crystal	symmetry	theory	result
tetragonal Zn₂CdMgSe₄	I4̄2m	r2SCAN+rVV10	unit cell volume (16 atoms) 395.4 Å³; volume per atom 24.71 Å³
VO2Br	P4/mmm	MACE-MPA-0 (machine-learned potential)	unit cell volume 72.17 Å³; number of atoms in the cell 4